orthorhombic Y3O2(SeO3)2Cl (Pnma) by r2SCAN -> maximum phonon wavenumber 874 1/cm, zone-center wavenumber νLO of the highest longitudinal mode 874 1/cm, phonon band center 333 1/cm, first-moment Debye temperature 639 K, maximum phonon gap 47 1/cm, zero-point energy 61.9 meV atom⁻¹
rhombohedral YAl(BO3)2 (R-3) by HSE06 -> calculated lowest direct bandgap 7.48 eV, calculated electronic band gap Eg with SOC included 7.38 eV